Computed values

Formula & Symmetry & Method & Result \\
\hline
Nd$_{2}$O$_{4}$ & C2/m, monoclinic & DFT (r2SCAN) & ⟨q$_{Bader}$⟩(Nd) 2.20 e; ⟨q$_{Bader}$⟩(O) -1.10 e \\
NbIBr$_{3}$Cl & P$\bar{1}$, triclinic & r²SCAN+rVV10 & ⟨q$_{Bader}$⟩(Nb) 2.11 e; ⟨q$_{Bader}$⟩(I) -0.24 e; ⟨q$_{Bader}$⟩(Br) -0.45 e; ⟨q$_{Bader}$⟩(Cl) -0.52 e \\
CdYFrS$_{3}$ & Cmcm, orthorhombic & r²SCAN+rVV10 & ⟨q$_{Bader}$⟩(Fr) 0.83 e; ⟨q$_{Bader}$⟩(Y) 2.04 e; ⟨q$_{Bader}$⟩(Cd) 0.78 e; ⟨q$_{Bader}$⟩(S) -1.22 e \\
hexagonal ErSi$_{2}$ & - & DFT (r2SCAN) & ⟨q$_{Bader}$⟩(Er) 1.55 e; ⟨q$_{Bader}$⟩(Si) -0.77 e \\
Ba$_{2}$OClF & P3m1, trigonal & r²SCAN+rVV10 & ⟨q$_{Bader}$⟩(Ba) 1.56 e; ⟨q$_{Bader}$⟩(O) -1.45 e; ⟨q$_{Bader}$⟩(Cl) -0.83 e; ⟨q$_{Bader}$⟩(F) -0.85 e \\
Y$_{6}$CTe$_{2}$ & P2$_{1}$/c, monoclinic & r²SCAN+rVV10 & ⟨q$_{Bader}$⟩(Y) 1.03 e; ⟨q$_{Bader}$⟩(C) -2.42 e; ⟨q$_{Bader}$⟩(Te) -1.89 e \\
CoNdGe & P4/nmm, tetragonal & DFT (r2SCAN) & ⟨q$_{Bader}$⟩(Nd) 1.36 e; ⟨q$_{Bader}$⟩(Co) -0.29 e; ⟨q$_{Bader}$⟩(Ge) -1.07 e \\
MnCuF$_{6}$ & P$\bar{1}$, triclinic & r²SCAN+U & ⟨q$_{Bader}$⟩(Cu) 1.54 e; ⟨q$_{Bader}$⟩(Mn) 2.29 e; ⟨q$_{Bader}$⟩(F) -0.64 e \\
AlAu$_{4}$Ag$_{5}$ & P$\bar{1}$, triclinic & DFT (r2SCAN) & ⟨q$_{Bader}$⟩(Ag) 0.10 e; ⟨q$_{Bader}$⟩(Au) -0.51 e; ⟨q$_{Bader}$⟩(Al) 1.53 e \\
Au$_{4}$Ag$_{2}$MgSr & R$\bar{3}$m, rhombohedral & DFT (r2SCAN) & ⟨q$_{Bader}$⟩(Sr) 1.45 e; ⟨q$_{Bader}$⟩(Mg) 1.64 e; ⟨q$_{Bader}$⟩(Ag) 0.06 e; ⟨q$_{Bader}$⟩(Au) -0.80 e \\
WNi4Pd & F-43m & DFT (r2SCAN) & ⟨q$_{Bader}$⟩(W) 0.98 e; ⟨q$_{Bader}$⟩(Ni) -0.15 e; ⟨q$_{Bader}$⟩(Pd) -0.38 e \\
In$_{2}$TiSc & P4/mmm, tetragonal & DFT (r2SCAN) & ⟨q$_{Bader}$⟩(Sc) 1.32 e; ⟨q$_{Bader}$⟩(Ti) 0.78 e; ⟨q$_{Bader}$⟩(In) -1.05 e \\
Bi$_{4}$Pd$_{6}$Sr & P$\bar{6}$m2, hexagonal & DFT (r2SCAN) & ⟨q$_{Bader}$⟩(Sr) 1.39 e; ⟨q$_{Bader}$⟩(Pd) -0.36 e; ⟨q$_{Bader}$⟩(Bi) 0.20 e \\
MnCrAs & F$\bar{4}$3m, cubic & DFT (r2SCAN) & ⟨q$_{Bader}$⟩(Cr) 0.69 e; ⟨q$_{Bader}$⟩(Mn) 0.32 e; ⟨q$_{Bader}$⟩(As) -1.02 e \\
NaAgZn2Cl6 & C2/c & r²SCAN+rVV10 & ⟨q$_{Bader}$⟩(Na) 0.89 e; ⟨q$_{Bader}$⟩(Ag) 0.64 e; ⟨q$_{Bader}$⟩(Zn) 1.19 e; ⟨q$_{Bader}$⟩(Cl) -0.65 e \\
Ir$_{4}$HfY$_{3}$ & P4/mmm, tetragonal & DFT (r2SCAN) & ⟨q$_{Bader}$⟩(Y) 1.69 e; ⟨q$_{Bader}$⟩(Hf) 1.83 e; ⟨q$_{Bader}$⟩(Ir) -1.72 e \\
HfTeSe & P21/m & r²SCAN+rVV10 & ⟨q$_{Bader}$⟩(Hf) 1.95 e; ⟨q$_{Bader}$⟩(Te) -0.90 e; ⟨q$_{Bader}$⟩(Se) -1.06 e \\
CaCsH$_{2}$F & P4/mmm, tetragonal & DFT (r2SCAN) & ⟨q$_{Bader}$⟩(Cs) 0.80 e; ⟨q$_{Bader}$⟩(Ca) 1.57 e; ⟨q$_{Bader}$⟩(H) -0.75 e; ⟨q$_{Bader}$⟩(F) -0.87 e \\
BN2H7 & Pbcn & r²SCAN+rVV10 & ⟨q$_{Bader}$⟩(B) 1.93 e; ⟨q$_{Bader}$⟩(N) -0.87 e; ⟨q$_{Bader}$⟩(H) -0.03 e \\
AlAuNi$_{2}$ & P4/mmm, tetragonal & DFT (r2SCAN) & ⟨q$_{Bader}$⟩(Ni) -0.77 e; ⟨q$_{Bader}$⟩(Au) -0.39 e; ⟨q$_{Bader}$⟩(Al) 1.94 e \\
La2RhPdP2 & P-6m2 & DFT (r2SCAN) & ⟨q$_{Bader}$⟩(La) 1.64 e; ⟨q$_{Bader}$⟩(Rh) -0.72 e; ⟨q$_{Bader}$⟩(Pd) -0.58 e; ⟨q$_{Bader}$⟩(P) -0.99 e \\
SiAs$_{2}$ & Pnma, orthorhombic & r²SCAN+rVV10 & ⟨q$_{Bader}$⟩(Si) 1.04 e; ⟨q$_{Bader}$⟩(As) -0.52 e \\
CuAgSe$_{4}$ & P2/c, monoclinic & DFT (r2SCAN) & ⟨q$_{Bader}$⟩(Ag) 0.37 e; ⟨q$_{Bader}$⟩(Cu) 0.51 e; ⟨q$_{Bader}$⟩(Se) -0.22 e \\
AuBa$_{2}$Si$_{3}$ & Fmmm, orthorhombic & DFT (r2SCAN) & ⟨q$_{Bader}$⟩(Ba) 1.26 e; ⟨q$_{Bader}$⟩(Au) -1.11 e; ⟨q$_{Bader}$⟩(Si) -0.47 e \\
Zn$_{3}$Pd$_{8}$La$_{3}$ & C2/m, monoclinic & DFT (r2SCAN) & ⟨q$_{Bader}$⟩(La) 1.59 e; ⟨q$_{Bader}$⟩(Pd) -0.67 e; ⟨q$_{Bader}$⟩(Zn) 0.19 e \\
InIrRhSc & F$\bar{4}$3m, cubic & DFT (r2SCAN) & ⟨q$_{Bader}$⟩(Sc) 1.62 e; ⟨q$_{Bader}$⟩(Rh) -0.83 e; ⟨q$_{Bader}$⟩(Ir) -1.40 e; ⟨q$_{Bader}$⟩(In) 0.60 e \\
V$_{2}$TaMnO$_{8}$ & Cmmm, orthorhombic & r²SCAN+U & ⟨q$_{Bader}$⟩(Mn) 1.88 e; ⟨q$_{Bader}$⟩(Ta) 3.07 e; ⟨q$_{Bader}$⟩(V) 2.25 e; ⟨q$_{Bader}$⟩(O) -1.18 e \\
Rh$_{3}$Se$_{2}$ & C2/c, monoclinic & DFT (r2SCAN) & ⟨q$_{Bader}$⟩(Rh) 0.08 e; ⟨q$_{Bader}$⟩(Se) -0.12 e \\
Pb$_{3}$Ca$_{5}$ & P6$_{3}$mc, hexagonal & DFT (r2SCAN) & ⟨q$_{Bader}$⟩(Ca) 1.33 e; ⟨q$_{Bader}$⟩(Pb) -2.21 e \\
NaYP2Se6 & P-1 & r²SCAN+rVV10 & ⟨q$_{Bader}$⟩(Na) 0.87 e; ⟨q$_{Bader}$⟩(Y) 1.97 e; ⟨q$_{Bader}$⟩(P) 0.41 e; ⟨q$_{Bader}$⟩(Se) -0.61 e \\
CoPO$_{4}$ & I$\bar{4}$, tetragonal & r²SCAN+U & ⟨q$_{Bader}$⟩(Co) 1.79 e; ⟨q$_{Bader}$⟩(P) 3.89 e; ⟨q$_{Bader}$⟩(O) -1.42 e \\
AgMnO2 & C2/m & r²SCAN+U & ⟨q$_{Bader}$⟩(Ag) 0.53 e; ⟨q$_{Bader}$⟩(Mn) 1.82 e; ⟨q$_{Bader}$⟩(O) -1.18 e \\